{"compound": "WTi2S2Se2Te2", "space_group": "P3m1", "system": "on the lattice of WMo2S2Se2Te2", "method": "r2SCAN meta-GGA", "density of states within about 0.4 eV of the Fermi level [states/eV per atom]": 0.533}
{"compound": "tetragonal Pd5LaP", "space_group": "P4/mmm, no. 123", "system": "barium on the lanthanum site, 1 in 4", "method": "vdW-DF2", "density of states within about 0.4 eV of the Fermi level [states/eV per atom]": 0.395}
{"compound": "tetragonal IrCs2Br5", "space_group": "P4/mmm, no. 123", "method": "BEEF-vdW", "density of states within about 0.4 eV of the Fermi level [states/eV per atom]": 0.707, "spin polarisation near the Fermi level [%]": -24.76, "largest spin moment on one atom [μB]": 0.419}
{"compound": "Ca5Ge3H", "space_group": "Fmmm", "system": "Si substituting for Ge (9-fold site), 1 in 12", "method": "DFT (PBEsol)", "density of states within about 0.4 eV of the Fermi level [states/eV per atom]": 0.483}
{"compound": "rhombohedral Al2Cu2Ag3", "space_group": "R3m, no. 160", "system": "iron on the copper site (next to 6 Ag and 6 Cu), 1 in 8", "method": "DFT (PBEsol)", "density of states within about 0.4 eV of the Fermi level [states/eV per atom]": 0.394, "spin polarisation near the Fermi level [%]": -25.62, "net spin moment of the cell [μB]": 2.839, "largest spin moment on one atom [μB]": 2.955}
{"compound": "tetragonal NiPdGe", "space_group": "P4/nmm, no. 129", "method": "HISS", "density of states within about 0.4 eV of the Fermi level [states/eV per atom]": 0.131}
{"compound": "orthorhombic Zn5Sr2Ge3", "space_group": "Cmm2, no. 35", "system": "lithium on the zinc site (next to 1 Ge and 4 Zn), 1 in 15", "method": "HSE06 hybrid DFT", "density of states within about 0.4 eV of the Fermi level [states/eV per atom]": 0.216}
{"compound": "cubic CoFeMnV", "space_group": "F-43m, no. 216", "system": "neutral cobalt vacancy, 32-atom cell", "method": "r2SCAN meta-GGA", "remark": "doubtful", "density of states within about 0.4 eV of the Fermi level [states/eV per atom]": 0.378, "spin polarisation near the Fermi level [%]": 21.69, "net spin moment of the cell [μB]": 37.01, "largest spin moment on one atom [μB]": 3.212}
{"compound": "NbVCr4", "space_group": "Pmma", "system": "2 + 2 superlattice", "method": "r2SCAN meta-GGA", "density of states within about 0.4 eV of the Fermi level [states/eV per atom]": 1.103}
{"compound": "D022 tantalum trialuminide", "system": "titanium on the aluminum site (site 1 of 2), 2.08% Ti", "method": "HSE06 hybrid DFT", "density of states within about 0.4 eV of the Fermi level [states/eV per atom]": 0.154}
{"compound": "trigonal Al2LaCaSi2", "space_group": "P-3m1, no. 164", "method": "LDA+SOC", "density of states within about 0.4 eV of the Fermi level [states/eV per atom]": 0.439}
{"compound": "orthorhombic Al8Cu4Rh3Co", "space_group": "Imm2, no. 44", "method": "DFT (PBEsol)", "density of states within about 0.4 eV of the Fermi level [states/eV per atom]": 0.129}
{"compound": "tetragonal Ga3CuBa", "space_group": "I4mm, no. 107", "system": "neutral interstitial oxygen atom, 25-atom cell", "method": "HSE06 hybrid DFT", "density of states within about 0.4 eV of the Fermi level [states/eV per atom]": 0.346}
{"compound": "tetragonal SnPdPt6", "space_group": "P4/mmm, no. 123", "method": "r2SCAN+SOC", "density of states within about 0.4 eV of the Fermi level [states/eV per atom]": 0.923}
{"compound": "HfZrNi2Si2Ge2", "space_group": "Pmm2", "system": "1 + 1 superlattice", "method": "r2SCAN meta-GGA", "density of states within about 0.4 eV of the Fermi level [states/eV per atom]": 0.594}
{"compound": "cubic ordered Mg0.5Zn0.5Pd", "space_group": "Fm-3m, no. 225", "method": "DFT (PBEsol)", "remark": "doubtful: the k-mesh, or the interpolation on it, may be too coarse", "density of states within about 0.4 eV of the Fermi level [states/eV per atom]": 0.338}
{"compound": "tetragonal CuCo2Si2", "space_group": "P4/mbm, no. 127", "system": "rhodium on the cobalt site, 1 in 12", "method": "r2SCAN meta-GGA", "density of states within about 0.4 eV of the Fermi level [states/eV per atom]": 0.312}
{"compound": "Ti5Mo3C2N2", "space_group": "C2", "system": "neutral N vacancy, 36-atom cell", "method": "BEEF-vdW", "density of states within about 0.4 eV of the Fermi level [states/eV per atom]": 0.689}
{"compound": "MnFeCo2Pb2", "space_group": "Pmc21", "method": "DFT (PBEsol)", "density of states within about 0.4 eV of the Fermi level [states/eV per atom]": 0.925, "spin polarisation near the Fermi level [%]": -43.90, "largest spin moment on one atom [μB]": 3.271}
{"compound": "orthorhombic InSc3Hf5", "space_group": "Fmm2, no. 42", "method": "r2SCAN-L", "density of states within about 0.4 eV of the Fermi level [states/eV per atom]": 1.247, "energy of mixing from Sc8In and Hf8In in the I4/mmm structure [meV/atom]": 42.58}
{"compound": "Hf3Zr3TaN8", "space_group": "R-3m", "system": "neutral N vacancy (5-fold site), 30-atom cell", "method": "r2SCAN+SOC", "density of states within about 0.4 eV of the Fermi level [states/eV per atom]": 0.276}
{"compound": "tetragonal Au2NiSc3", "space_group": "P4/mmm, no. 123", "method": "AM05", "density of states within about 0.4 eV of the Fermi level [states/eV per atom]": 0.830}
{"compound": "orthorhombic Al8SiCN4S2", "space_group": "Amm2, no. 38", "system": "-4.5% uniaxial strain along [100]", "method": "LAK", "density of states within about 0.4 eV of the Fermi level [states/eV per atom]": 0.088}
{"compound": "monoclinic ordered LaPt4CuAl0.5Ga1.5", "space_group": "Pm, no. 6", "method": "r2SCAN meta-GGA", "density of states within about 0.4 eV of the Fermi level [states/eV per atom]": 0.396, "energy of mixing from LaPt4CuAl2 and LaPt4CuGa2 in the R-3m structure [meV/atom]": -0.754}
{"compound": "CuAl2-type Zr2Ni", "method": "DFT (PBEsol)", "density of states within about 0.4 eV of the Fermi level [states/eV per atom]": 1.104, "highest zone-centre vibration of the computed cell [cm⁻¹]": 225.6}
{"compound": "tetragonal Ni4ZrP2", "space_group": "P42/mnm, no. 136", "system": "tungsten on the zirconium site, 1 in 4", "method": "DFT-LDA", "density of states within about 0.4 eV of the Fermi level [states/eV per atom]": 0.695}
{"compound": "monoclinic Cu2GeTe3 (copper germanium telluride)", "space_group": "Cm, no. 8", "system": "boron on the germanium site, 1 in 5", "method": "DFT (PBEsol)", "density of states within about 0.4 eV of the Fermi level [states/eV per atom]": 0.262}
{"compound": "orthorhombic ordered Ta0.6Nb0.4C", "space_group": "Immm, no. 71", "system": "neutral tantalum vacancy (site 1 of 2), 50-atom cell", "method": "r2SCAN meta-GGA", "density of states within about 0.4 eV of the Fermi level [states/eV per atom]": 0.289}
{"compound": "monoclinic Ag2CoY8", "space_group": "C2/m, no. 12", "system": "-0.75% uniaxial strain along [001]", "method": "DFT (PBEsol)", "density of states within about 0.4 eV of the Fermi level [states/eV per atom]": 0.982, "energy relative to the unstrained cell [meV/atom]": 0.278, "uniaxial stress, positive in tension [GPa]": -0.457}
{"compound": "Co2Si", "space_group": "Pnma", "system": "Li substituting for Co (site 1 of 2), 1 in 16", "method": "HISS", "density of states within about 0.4 eV of the Fermi level [states/eV per atom]": 0.129, "spin polarisation near the Fermi level [%]": 60.23, "net spin moment of the cell [μB]": 18, "largest spin moment on one atom [μB]": 1.733}
{"compound": "trigonal In2Mg7", "space_group": "P-31m, no. 162", "system": "neutral interstitial hydrogen atom, 27-atom cell", "method": "WC", "density of states within about 0.4 eV of the Fermi level [states/eV per atom]": 0.387}
{"compound": "cubic CuAuSi", "space_group": "F-43m, no. 216", "method": "r2SCAN+D3(BJ)", "remark": "doubtful", "density of states within about 0.4 eV of the Fermi level [states/eV per atom]": 0.371}